## KAg3HfTe4 (P-43m)
PET-MAD-S 1.6 (machine-learned potential) results
unit cell volume: 319.7 Å³
number of formula units Z: 1
volume per atom: 35.52 Å³

## TiWCoRu5Al4 (Pmm2)
r²SCAN results
unit cell volume: 162.5 Å³
number of formula units Z: 1

## Al3InPAs3 (Cm, no. 8)
PET-OMat-S (machine-learned potential) results
unit cell volume (16 atoms): 309.3 Å³

## Li6OS2 (P-3m1, no. 164)
GGA-PBE results
unit cell volume: 117.4 Å³
number of formula units Z: 1

## GaAl3N4 (P-4m2, no. 115)
r²SCAN results
unit cell volume: 85.27 Å³
number of formula units Z: 1
volume per atom: 10.66 Å³

## W3MoS8 (P-6m2, no. 187)
GFN1-xTB (tight binding) results
unit cell volume: 205.7 Å³
number of formula units Z: 1

## V6WSn (Pm-3, no. 200)
r²SCAN results
unit cell volume (Z = 1): 116.2 Å³

## Ca2GdBiO6 (Fm-3m, no. 225)
PBE+U results
unit cell volume: 635.6 Å³
number of atoms in the cell: 40

## Cu2HgSnSSe3 (Cm, no. 8)
vdW-DF2 results
unit cell volume (Z = 2): 436.3 Å³

## BaEuSi4 (P-3m1, no. 164)
GGA-PBE results
unit cell volume: 138.7 Å³
number of atoms in the cell: 6
volume per atom: 23.12 Å³

## Li16Ta2N8O (R-3, no. 148)
SevenNet-l3i5 (machine-learned potential) results
unit cell volume (hexagonal axes): 796.3 Å³
number of atoms in the cell: 81

## Ag2CuSbO4 (Cm)
r²SCAN+rVV10 results
unit cell volume (144 atoms): 1891 Å³
volume per atom: 13.13 Å³